Simulation summary

When Cs6PtS2 (space group P-3m1) is calculated with r²SCAN+rVV10, the formation energy from the elements is -0.87 eV/atom.
We ran DFT (r2SCAN) on cubic sodium barium tantalum oxide NaBaTa₂O₆ (space group Fm3̄m, cubic) and found that its formation energy from the elements is -3.03 eV/atom.
We ran DFT (r2SCAN) on hexagonal manganese nitride Mn₃N₂ (space group P6₃/mmc, hexagonal) and found that its formation energy from the elements is -0.43 eV/atom. In experiments on Mn3N2 (tetragonal, I4/mmm), the formation enthalpy is -204.2 kJ/mol, or -0.4233 eV/atom.
We ran DFT (r2SCAN) on hexagonal titanium molybdenum tin boride Ti₃Mo₃Sn₂B (space group P6̄2m, hexagonal) and found that its formation energy from the elements is -0.38 eV/atom.
We ran DFT (r2SCAN) on hexagonal Hf-Nb-Ni-Al compound Hf₆Nb₂Ni₂Al₉ (space group P6̄m2, hexagonal) and found that its formation energy from the elements is -0.48 eV/atom.
We ran PET-MAD-S 1.6 (machine-learned potential) on trigonal magnesium beryllium phosphide MgBe₂P₂ (space group P3̄m1, trigonal) and found that its formation energy from the elements is -0.57 eV/atom.
We ran r²SCAN+rVV10 on tetragonal LiInSiTe₄ (space group I4̄, tetragonal) and found that its formation energy from the elements is -0.46 eV/atom.
When BeAl2Se4 (space group Fd-3m) is calculated with r²SCAN+rVV10, the formation energy from the elements is -0.94 eV/atom.